Formula & Symmetry & Theory & Remark & Result \\
\hline
monoclinic GaAl3N4 & Cm, no. 8 & PET-OMAD-S (machine-learned potential) & - & unit cell volume 171.2 Å³; number of formula units Z 2 \\
tetragonal GaAl5P6 & P-4m2, no. 115 & SCAN+rVV10 & - & volume of the conventional unit cell 243.8 Å³; number of atoms in the cell 12; volume per atom 20.32 Å³ \\
tetragonal BeCd3S4 & I-42m, no. 121 & PET-OMAD-S (machine-learned potential) & - & unit cell volume 344.2 Å³; number of formula units Z 2 \\
monoclinic Cu2HgSiS3Se & Cm, no. 8 & LDA & - & volume of the unit cell (16 atoms) 304.9 Å³; volume per atom 19.06 Å³ \\
SrLa4HgSe8 & I-4 & PBE+D3(BJ) & - & volume of the unit cell 744.7 Å³; number of formula units Z 2 \\
tetragonal TiNbWAl & P4mm, no. 99 & PET-MAD-S 1.6 (machine-learned potential) & - & cell volume (4 atoms) 65.83 Å³; volume per atom 16.46 Å³ \\
monoclinic TlCa2PuCl8 & P2/m, no. 10 & r²SCAN+rVV10 & - & cell volume V 358.0 Å³; number of formula units Z 1 \\
C14 W2Ni3Si & - & r²SCAN & - & unit cell volume 144.2 Å³; number of formula units Z 2 \\
monoclinic KBiHf2O6 & Cm, no. 8 & r²SCAN & - & cell volume (Z = 2) 275.4 Å³; volume per atom 13.77 Å³ \\
cubic Cs2BiGaBr6 & Fm-3m, no. 225 & r²SCAN+rVV10 & - & cell volume (40 atoms) 1487 Å³ \\
monoclinic Ni3Al4 & C2/m, no. 12 & MEAM (force field) & doubtful: it relaxed to a cell whose proportions differ from the given one's by over 8% & unit cell volume (Z = 2) 195.3 Å³ \\
trigonal KNaV2Cl6 & P312, no. 149 & r²SCAN+U & - & unit cell volume 247.5 Å³; number of formula units Z 1 \\
Cu3Au-type MnPt3 & - & r²SCAN & - & unit cell volume (4 atoms) 59.72 Å³; volume per atom 14.93 Å³ \\
triclinic BiTeSe4 & P-1, no. 2 & LDA & - & volume of the unit cell 157.3 Å³; number of atoms in the cell 6; volume per atom 26.22 Å³ \\
rhombohedral YRu12B6 & R-3m, no. 166 & GGA-PBEsol & - & unit cell volume (hexagonal axes) 693.0 Å³; number of formula units Z 3; volume per atom 12.16 Å³ \\
trigonal AlBP2 & P3m1, no. 156 & PET-OMAD-S (machine-learned potential) & - & unit cell volume 62.91 Å³; number of atoms in the cell 4; volume per atom 15.73 Å³ \\
tetragonal Hf2CrZn & P4/mmm, no. 123 & r²SCAN & - & cell volume 70.44 Å³; number of formula units Z 1 \\
monoclinic HgAuBr4 & C2/c, no. 15 & r²SCAN+rVV10 & - & conventional cell volume 714.7 Å³; number of formula units Z 4 \\
Cs3Bi2Br9 & P-3m1 & GGA-PBE & - & unit cell volume 589.4 Å³; number of formula units Z 1 \\
monoclinic Ta2O5 & C2/m, no. 12 & GGA-PBEsol & doubtful: a label or description may not fit the structure that was computed & cell volume V (14 atoms) 251.1 Å³; volume per atom 17.93 Å³ \\
Ni4P & P-421c & GGA-PBE & - & cell volume (10 atoms) 112.1 Å³ \\
eta-carbide Mo3Mn3C & - & r²SCAN & - & cell volume V 1449 Å³; number of formula units Z 16 \\
orthorhombic Fe3Ir13 & Amm2, no. 38 & HSE06 & - & unit cell volume 444.2 Å³; number of atoms in the cell 32 \\
rhombohedral GaP & R-3m, no. 166 & PET-OMAD-S (machine-learned potential) & - & unit-cell volume (hexagonal axes) 241.3 Å³; number of atoms in the cell 12 \\
CdIn2S4 & C2 & GGA-PBEsol & - & cell volume V (Z = 2) 351.0 Å³ \\
orthorhombic NdRh2Pt3 & Cmmm, no. 65 & PET-OMat-S (machine-learned potential) & - & cell volume (Z = 2) 218.2 Å³ \\
cubic CaPdF6 & Fm-3m, no. 225 & SevenNet-0 (machine-learned potential) & - & volume of the unit cell 592.9 Å³; number of atoms in the cell 32 \\
trigonal Hf2TiC3 & P-3m1, no. 164 & r²SCAN & - & volume of the conventional unit cell 70.36 Å³; number of atoms in the cell 6 \\
Nd2(C2O4)(HPO3)2·4H2O & P-1 & r²SCAN & - & cell volume 334.2 Å³; number of formula units Z 1 \\
BaAl2O3(TeO3) & P-1 & r²SCAN & - & volume of the conventional unit cell (Z = 2) 328.4 Å³ \\
trigonal TlCdInBr6 & P312, no. 149 & HSE06 & - & conventional cell volume 323.7 Å³; number of formula units Z 1 \\
defect stannite HgIn2Te4 & - & WC & - & cell volume V (Z = 2) 481.7 Å³ \\